Computed values

formula  space group  case  functional  remark  result
Ba1 Pd1 S2  Cmcm  -  r²SCAN+rVV10  -  ρ_calc 5.05 g/cm³; ΔE vs. competing phases 15 meV per atom; cohesive energy (E_coh) 4.65 eV per atom
TiNiP2  Pnma  -  r2SCAN  -  N(EF) 0.42 per eV per atom
Al4Sb2O9  Pbam  -  r2SCAN  -  energy above the convex hull 0.0 meV per atom; cohesive energy (E_coh) 5.69 eV per atom; ρ_calc 4.68 g/cm³; spin-orbit-corrected formation energy per atom -2.681 eV per atom
Ba2 O10 Pb1 S1 Si2  Pnma  -  r2SCAN  -  ΔEf -2.7 eV per atom
Li4 S8 Ti3  R-3m  -  r²SCAN shifted to the HSE06 gap  -  theoretical E_onset − Eg 0.00 eV; threshold energy for direct absorption of 10 per micrometer 1.18 eV; absorption coefficient at 589 nm from direct transitions 11 per μm; theoretical maximum power conversion efficiency of a 0.5 μm thick solar cell from direct absorption 31.5 %
S3 Tl1 Y4  P6_3/mmc  -  r2SCAN  -  ΔEf -1.8 eV per atom
Ag2 Au1 Sn4  C2/m  -  r2SCAN  -  volume 24 Å³ per atom
Au6 Ga1 Ge1  P-1  -  r2SCAN  -  bare intraband plasma frequency ħω_p 6.14 eV; minimum principal-axis bare plasma energy ħω_p,min 5.40 eV; energy of the lowest-lying plasmon 10.82 eV; −ε′/ε″ (633 nm) 1.0; fraction of incident sunlight absorbed by an opaque specimen 24 %; VLT (10 nm film) 22 %
Au2 Te6 U1  C2/m  -  r²SCAN+rVV10  -  ρ_calc 8.52 g/cm³; ΔE vs. competing phases 76 meV per atom; cohesive energy (E_coh) 3.51 eV per atom; Fermi-level density of states 0.25 per eV per atom
RbK6O2  Ibam  -  r²SCAN+rVV10  -  principal component of the electric field gradient at the rubidium site 0.69 ×10²¹ V/m²; ηQ(Rb) 0.43; Rb quadrupolar coupling constant CQ (absolute value) 2.24 MHz; highest Rb NQR frequency 1.15 MHz; principal component of the electric field gradient at the oxygen site -3.42 ×10²¹ V/m²; ηQ(O) 0.17
LiAgPuO4  Imma  -  r²SCAN+U  -  energy above the convex hull 81 meV per atom; ρ_calc 7.36 g/cm³
Y2IrSi  Amm2  -  r2SCAN  -  G-modulus 31.8 GPa; E 86.2 GPa; ν 0.35; ρ_calc 7.52 g/cm³; bulk modulus B 97.4 GPa; A^U 1.0
LaPdCuSb2  P4/nmm  121Sb Mössbauer spectrum  r2SCAN  -  average isomer shift relative to InSb 0.49 mm/s
O41 Ru12 Tl12  I-4m2  -  r2SCAN  the magnetic order is undecided  maximum on-site magnetic moment 1.11 μ_B; μ_0M_s 0.00 T; lowest energy among non-FM spin configurations, referenced to FM -33 meV per magnetic atom
Ba1 Ca1 Co1 O4  P2_1/m  -  r²SCAN+U  -  Ba 5p orbital occupancy per atom 5.9; mean energy of the filled barium 5p states measured from the valence band edge -10.80 eV; Co 3d orbital occupancy per atom 6.7; mean energy of the filled cobalt 3d states measured from the valence band edge -4.94 eV; O 2p orbital occupancy per atom 5.2; mean energy of the filled oxygen 2p states measured from the valence band edge -1.90 eV
lead hafnate (PbHfO3)  C2/m  (110) surface plane, film 3.7 angstroms in thickness  r²SCAN+rVV10  -  surface electron affinity χ 1.9 eV
Au3 Ta2 W1  P4/mmm  -  r2SCAN  -  G-modulus 67 GPa; E 182 GPa
tetragonal CdSnP2(100) on top of tetragonal CdGeAs2(100), lattice match 3  -  -  r²SCAN+rVV10 with HSE06 band edges  not checked against measurements  valence band offset of CdSnP2 with respect to CdGeAs2 -0.48 eV; conduction band offset of CdSnP2 with respect to CdGeAs2 0.27 eV
Er1 Sn6 V6  P6/mmm  -  r2SCAN  metallic, and in good metals electrons carry most of the heat  bulk modulus divided by modulus of rigidity 1.47; speed of longitudinal sound waves 5.47 km s⁻¹; shear-wave speed cs 3.26 km s⁻¹; average sound speed v_avg 3.61 km s⁻¹; θD 408 K; κL,min 0.96 W/m·K
Ni5 Pt7  C2  -  r2SCAN  -  plasma frequency ωp 4.26 eV; Fermi velocity vF (rms) 3.00 ×10⁵ m/s; ρ0λ product 10.5 ×10⁻¹⁶ Ω m²; minimum plasma energy ħω_p 3.93 eV; largest principal value of ωp 4.42 eV; product of bulk resistivity and mean free path (ρ0λ) along the optimal axis 9.57 ×10⁻¹⁶ Ω m²
Al1 Ni3 Ti2  P4/mmm  -  r2SCAN  -  ρλ figure of merit along the worst transport axis 17.4 ×10⁻¹⁶ Ω m²
Ge2 Nd1 Pd2  I4/mmm  -  PBEsol+SOC  -  net magnetization 0.7 Bohr magnetons per atom
Ba2 O6 Sr1 Te1  Fm-3m  -  r2SCAN  -  energy above the convex hull 8 meV per atom; cohesive energy (E_coh) 5.07 eV per atom; ρ_calc 6.11 g/cm³; spin-orbit-corrected formation energy per atom -2.547 eV per atom
I1 N3 Rb2  P4/mbm  holes  HSE06 with spin–orbit coupling  -  maximum power factor per unit relaxation time (PF/τ) at room temperature 32 ×10¹⁰ W/(m K² s); maximum power factor per unit relaxation time (PF/τ) at 600 K 51 ×10¹⁰ W/(m K² s); maximum power factor per unit relaxation time (PF/τ) at 900 K 57 ×10¹⁰ W/(m K² s)